Simulation summary

| Formula | Method | Separation work [J m-2] | Shortest nearest-neighbor distance across the interface [angstrom] | Interface dipole potential step ΔV [eV] |
|---|---|---|---|---|
| Cm ScAl3N4 (010) [wurtzite (11-20)] with a Fd-3m germanium (110) overlayer | r2SCAN+rVV10 | 1.47 | 1.92 | 1.68 |